When Ca2AuGa3 (Cm) is calculated with PET-OMat-S (machine-learned potential), the conventional cell volume is 262.0 Å³ and the number of atoms in the cell is 12.

We ran r2SCAN on Cs4SnO4 (cesium tin oxide) (Fddd, No. 70) and found that its conventional cell volume (72 atoms) is 1901 Å³.

We ran LDA on GeSi5 (P3m1) and found that its conventional cell volume (6 atoms) is 119.8 Å³.

When Ti2TaW3 (Cmmm) is calculated with HSE06, the conventional cell volume (Z = 2) is 193.8 Å³.

We ran r2SCAN on Li3Pb (Fm-3m) and found that its conventional cell volume is 296.2 Å³ and its number of formula units Z is 4.

When KMn2O4 (P-1) is calculated with r2SCAN+U, the conventional cell volume (Z = 1) is 94.57 Å³ and the volume per atom is 13.51 Å³.

We ran PBEsol on C2Si (P3m1, No. 156) and found that its conventional cell volume (Z = 2) is 53.42 Å³.

When AgAu5Cu10 intermetallic (Immm, No. 71) is calculated with PBEsol, the conventional cell volume is 438.3 Å³ and the number of formula units Z is 2.

When ZnSbCl7 (C2/m, No. 12) is calculated with r2SCAN+rVV10, the conventional cell volume (Z = 4) is 1010 Å³.

When Cd4OSe3 (P-43m, No. 215) is calculated with HSE06, the conventional cell volume (Z = 1) is 201.6 Å³ and the volume per atom is 25.20 Å³.

We ran r2SCAN on WNi12Zn3 intermetallic (P4/mmm, No. 123) and found that its conventional cell volume (16 atoms) is 178.4 Å³ and its volume per atom is 11.15 Å³.

We ran PBE on CaB2O2F4 (Fdd2, No. 43) and found that its conventional cell volume (Z = 8) is 810.0 Å³.

We ran MACE-MPA-0 (machine-learned potential) on CsRbSe3 (cesium rubidium selenide) (Cmc2_1, No. 36) and found that its conventional cell volume is 780.7 Å³, its number of atoms in the cell is 20 and its volume per atom is 39.03 Å³.

We ran PBEsol on WCuAl2 intermetallic (I4/mmm, No. 139) and found that its conventional cell volume is 112.6 Å³, its number of formula units Z is 2 and its volume per atom is 14.08 Å³.

When GeSe2 (P4_12_12, No. 92) is calculated with r2SCAN, the conventional cell volume (Z = 4) is 334.7 Å³.

We ran PET-MAD-S 1.6 (machine-learned potential) on K2PtSe2 (potassium platinum selenide) (Immm, No. 71) and found that its conventional cell volume (Z = 2) is 272.0 Å³ and its volume per atom is 27.20 Å³.

We ran r2SCAN on Zr8OsRu intermetallic (P-1, No. 2) and found that its conventional cell volume is 207.7 Å³ and its number of formula units Z is 1.

When hexagonal Gd2O3 (P-3m1, No. 164) is calculated with r2SCAN, the conventional cell volume (Z = 1) is 71.03 Å³.

We ran SevenNet-l3i5+D3(BJ) (machine-learned potential) on AuScO2 (R-3m) and found that its conventional cell volume (hexagonal axes, 12 atoms) is 166.7 Å³.

When half-Heusler MgNiSb (F-43m) is calculated with HSE06, the conventional cell volume (12 atoms) is 218.4 Å³.

When scheelite-type BaWO4 (I41/a) is calculated with PBE+U, the conventional cell volume is 416.6 Å³ and the number of formula units Z is 4.

We ran r2SCAN on MnIn2Al6 intermetallic (P-62c, No. 190) and found that its conventional cell volume (18 atoms) is 323.6 Å³.

When ordered Ta2.5Nb0.5Si2 (P4/m, No. 83) is calculated with PET-OMat-S (machine-learned potential), the conventional cell volume (10 atoms) is 159.1 Å³.

When IrTi7 intermetallic (I4/mmm, No. 139) is calculated with r2SCAN, the conventional cell volume is 261.7 Å³ and the number of formula units Z is 2.

When Ga2AlPAs2 (Imm2, No. 44) is calculated with LDA, the conventional cell volume is 258.7 Å³ and the number of formula units Z is 2.

When Sc4MoN4 (scandium molybdenum nitride) (P4mm, No. 99) is calculated with r2SCAN, the conventional cell volume is 856.1 Å³ and the number of atoms in the cell is 72.

When A15 Ta is calculated with PBEsol, the conventional cell volume (8 atoms) is 145.2 Å³.

When WPd7 intermetallic (I4/mmm, No. 139) is calculated with EAM (force field), the conventional cell volume (16 atoms) is 243.6 Å³.

We ran r2SCAN on Sr3CuZnN3 (strontium copper zinc nitride) (I4mm, No. 107) and found that its conventional cell volume is 295.7 Å³, its number of formula units Z is 2 and its volume per atom is 18.48 Å³.

We ran r2SCAN on Y6ZrO12 (yttrium zirconium oxide) (R-3, No. 148) and found that its conventional cell volume (hexagonal axes) is 786.0 Å³ and its number of atoms in the cell is 57.

When wurtzite InSb (P6_3mc, No. 186) is calculated with PBEsol, the conventional cell volume is 137.0 Å³ and the number of atoms in the cell is 4.

When La2AsBi (P4/mmm, No. 123) is calculated with r2SCAN, the conventional cell volume (Z = 1) is 133.6 Å³.